1. Hf₂ZrZnN [Cmcm, #63]: r2SCAN meta-GGA net magnetic moment μ 0.00 μB per atom
2. SrCoSi [P4/nmm, #129]: r2SCAN meta-GGA net magnetic moment μ 0.00 μB per atom
3. TaMn7Ni8Sb8 [F-43m]: r2SCAN meta-GGA net magnetic moment μ 1.25 μB per atom
4. CuTaSe₂ [P6₃mc, #186]: r2SCAN meta-GGA net magnetic moment μ 0.00 μB per atom
5. ordered K₀.₂₅Li₀.₇₅CuF₃ [C2/m, #12]: r2SCAN meta-GGA net magnetic moment μ 0.00 μB per atom
6. Rb4AgCu3F12 [I4/mmm]: r2SCAN meta-GGA net magnetic moment μ 0.00 μB per atom
7. Ru₂Ni₂Cu₃ [R3m, #160], (11-20) slab, 6.4 Å thick film: HSE06 hybrid DFT net magnetic moment μ 0.60 μB per atom
8. ZnAlPS [Pmn2₁, #31]: r2SCAN meta-GGA net magnetic moment μ 0.00 μB per atom
9. CaZnSi3O8 [P-1]: r2SCAN meta-GGA net magnetic moment μ 0.00 μB per atom
10. HgMnTeO6 [P312]: r²SCAN+U net magnetic moment μ 0.33 μB per atom
11. C14 Laves phase TbRe₂: r2SCAN meta-GGA (remark: 4f moments left out) net magnetic moment μ 0.00 μB per atom
12. NaMoO₂(AsO₄) [Pna2₁, #33]: r2SCAN meta-GGA net magnetic moment μ 0.00 μB per atom
13. TiAsTe [Immm, #71]: r2SCAN meta-GGA net magnetic moment μ 0.00 μB per atom
14. AuGaZrO₄ [P-1, #2]: r2SCAN meta-GGA net magnetic moment μ 0.00 μB per atom
15. FeGaGe₂ [P-3m1, #164]: r2SCAN meta-GGA (remark: the magnetic order is undecided) net magnetic moment μ 0.56 μB per atom
16. Tl₄MnSnF₁₂ [R-3m, #166], P = 4 GPa: DFT-LDA net magnetic moment μ 0.17 μB per atom